CaZn3C4O12 in R32, (11-23) slab, terminated by O over 2 O and C, from the bulk band edges; HSE06; surface electron affinity χ: 1.7 eV
LaGaOSe2 in Pca21; r2SCAN (remark: signs depend on the cell's orientation); piezoelectric charge coefficient d15: 0.7 pC/N; piezoelectric charge coefficient d24: 3.9 pC/N; piezoelectric charge coefficient d31: 1.0 pC/N; piezoelectric charge coefficient d32: 1.1 pC/N; piezoelectric charge coefficient d33: -1.1 pC/N
AlHf3Sc2 in Cmmm; r2SCAN; Sc-site Vzz: 0.14 ×10²¹ V/m²; electric field gradient asymmetry η at the scandium nucleus: 1; unsigned quadrupole coupling constant (QCC) of Sc: 0.738 MHz; highest NQR transition frequency for Sc: 0.141 MHz; Al-site Vzz: 0.64 ×10²¹ V/m²; electric field gradient asymmetry η at the aluminum nucleus: 0.07
Zn3HgTe4 in I-42m; r2SCAN; net spin moment: 0.0 μB per atom
Rh2Y5O12 in C2/m; HSE06; computed electronic band gap: 0.8 eV
C9H3BrOS2 in P-1; r2SCAN+rVV10; shortest C–H distance: 1.08 Å; shortest C–O distance: 1.22 Å; closest C–C contact distance: 1.36 Å; shortest C–S distance: 1.71 Å; shortest C–Br distance: 1.88 Å
In2O3 in Pbcn, C on O's site, site 8d at 0.15 0.39 0.4; HSE06 (remark: further charges may be stable); (+/0) donor level above the valence band: 2.46 eV; (+/0) donor level below the conduction band: 0.01 eV
IrTi2Te6 in C2/m, 193Ir Mössbauer parameters; r2SCAN+rVV10; Ir IS vs. Ir metal: -1.03 mm/s
BiLuO3 in R3c; r2SCAN; stiffness matrix element C11: 132 GPa; stiffness matrix element C12: 63.1 GPa; stiffness matrix element C13: 19.3 GPa; stiffness matrix element C33: 86.2 GPa; stiffness matrix element C44: 29.6 GPa; stiffness matrix element C14: 15.6 GPa
InLiK2P2 in Cmce; r2SCAN; number of 3p electrons per potassium atom in filled states: 6.0; occupied K 3p band centre relative to the VBM: -14.52 eV; number of 5s electrons per indium atom in filled states: 1.0; occupied In 5s band centre relative to the VBM: -5.87 eV; number of 5p electrons per indium atom in filled states: 1.9; number of 3p electrons per phosphorus atom in filled states: 4.4
Ni6PdCu5 in Immm; r2SCAN + SOC; spin magnetisation: 0.27 T
Pt2Rh4V in C2/m; r2SCAN; stiffness matrix element C46: -9.4 GPa
TiCu5Au4 in C2/m; EAM (force field); compression modulus: 111 GPa
AlPtPd2 in P4/mmm; r2SCAN+SOC; formation enthalpy: -0.6 eV/atom
SrVO5SeF in Pbca, substitutional Cl on the O site (Cl_O), site 8c at 0.13 0.61 0.39, in the growth that favours it most; r2SCAN with HSE06 band edges; defect formation energy at mid-gap: 1.38 eV
Tl2Ni3F8 in C2/m; r2SCAN+U; average QTAIM atomic volume of Tl: 32.5 Å^3; average QTAIM atomic volume of Ni: 9.0 Å^3; average QTAIM atomic volume of F: 14.2 Å^3
NiAuSb4 in P21/c; r2SCAN; interband contribution to ε2 at 0.5 eV: 38; interband contribution to ε2 at 0.75 eV: 28; interband contribution to ε2 at 1 eV: 40; interband contribution to ε2 at 1.25 eV: 48; interband contribution to ε2 at 1.5 eV: 43; interband contribution to ε2 at 2 eV: 40
SiSeS in Ima2; r2SCAN+rVV10; Pugh's ratio B/G: 2.11; vl: 2.96 km s⁻¹; sound velocity vT (shear mode): 1.59 km s⁻¹; mean sound velocity vm: 1.78 km s⁻¹; Debye temperature (ΘD): 178 K; κL,min: 0.39 W/(m·K)
Zr4EuLa3O14 in R-3m; r2SCAN; density of states effective mass for electrons: 7.1 m_0; effective conduction band density of states (300 K): 4.8e+20 cm^-3; CB1–CB2 separation within the CBM spin channel: 3.42 eV; energy of the opposite-spin conduction band minimum above the CBM: 3.47 eV; hole effective mass: 8.1 m_0; hole density-of-states effective mass: 7.3 m_0
MgAs2 in I4122, +5.4% shear strain between [110] and [001]; r2SCAN; frequency of the lowest Γ-point optical mode (negative values denote imaginary frequencies): 83.95 1/cm; mean phonon thermal conductivity κph at a temperature of 300 K: 6.481 W/(m·K); lattice contribution to the thermal conductivity normal to the c axis at 300 K: 5.597 W/(m·K); c-axis lattice thermal conductivity at 300 K: 8.249 W/(m·K); lattice thermal conductivity (κxx + κyy + κzz)/3 at 300 K with one isotope per element: 6.538 W/(m·K)
NpLaSr2O6 in P21/c; HSE06; computed Eg^dir: 3.24 eV
MgAg3Au2 in Cmmm; r2SCAN; absorption cross section per particle volume (C_abs/V) for a small sphere immersed in water, 400 to 700 nm: 32 μm²/μm³; absorption cross section per particle volume (C_abs/V) for a small sphere immersed in water, 700 to 1350 nm: 1.1 μm²/μm³
YZn2SrTe4 in P2/m; BEEF-vdW; cell volume per atom: 31 Å3/atom
HZO in P-4m2, substitutional N on the O site (N_O), site 2g at 0 0.5 0.7; r2SCAN with HSE06 band edges (remark: further charges may be stable); (3+/+) transition level above the valence band: 1.86 eV; (3+/+) transition level below the conduction band: 4.09 eV; (+/−) transition level above the valence band: 2.29 eV; (+/−) transition level below the conduction band: 3.67 eV
CdZnS2 in I-42d; HSE06; computed electronic band gap: 2.6 eV
Ga2Sr3O6 in I4/mmm; r2SCAN; low-frequency dielectric constant: 15
NbZrC2 in P-3m1; r2SCAN+SOC; formation enthalpy: -0.9 eV/atom
CaO3 in Aea2, +1.5% biaxial strain in the (001) plane; r2SCAN; cell volume per atom: 12 Å3/atom
dicalcium cuprate in Immm; HSEsol; compression modulus: 131 GPa
Ni2HfY in Amm2, (110) slab, no spin; r2SCAN; surface energy γ: 1.4 J/m2
orthorhombic CuSbS2(001) on tetragonal Sr2ZnN2(001); r2SCAN+rVV10 with HSE06 band edges; valence-band offset (film minus the substrate): -0.57 eV; conduction-band offset (film minus the substrate): -0.55 eV
Sr3PoO6 in P21/c; HSE06; computed electronic band gap: 3.5 eV